Simulation summary

1. Sr$_2$AmSbO$_6$ (P2$_1$/c, #14): r2SCAN n(Sb 5p) per atom summed over filled states 1.1, normalized first moment of the occupied Sb 5p projected density of states about the VBM -6.33 eV, n(O 2p) per atom summed over filled states 5.1, normalized first moment of the occupied O 2p projected density of states about the VBM -4.06 eV
2. TlPu(AsO4)2 (C2/m): r2SCAN+U n(Pu 5f) per atom summed over filled states 4.6, normalized first moment of the occupied Pu 5f projected density of states about the VBM -2.15 eV, n(As 4s) per atom summed over filled states 0.5, normalized first moment of the occupied As 4s projected density of states about the VBM -8.36 eV, n(As 4p) per atom summed over filled states 1.2, normalized first moment of the occupied As 4p projected density of states about the VBM -4.65 eV